Crystal, Space group, Theory, Result
cubic BaCl2, Fm-3m, DFT-PBEsol, unit cell volume 376.9 Å³; number of atoms in the cell 12; volume per atom 31.41 Å³
BaMg4, I4/mmm, DFT-r2SCAN, unit cell volume (10 atoms) 300.3 Å³; volume per atom 30.03 Å³
BiSeO, I4/mmm, DFT-PBEsol, unit cell volume (Z = 4) 243.1 Å³; volume per atom 20.26 Å³
In4Fe3RuGa4, Imm2, DFT-PBEsol, unit cell volume (24 atoms) 386.9 Å³
LiSrP, P-6m2, DFT-r2SCAN, unit cell volume (Z = 1) 67.51 Å³
MgZrOs2, Fm-3m, r2SCAN+rVV10, unit cell volume (Z = 4) 257.6 Å³; volume per atom 16.10 Å³
Ag8ScAs7Se16, P-1, r2SCANh, unit cell volume 710.1 Å³; number of atoms in the cell 32; volume per atom 22.19 Å³
PbSn2O6, P321, DFT-r2SCAN, unit cell volume (27 atoms) 339.4 Å³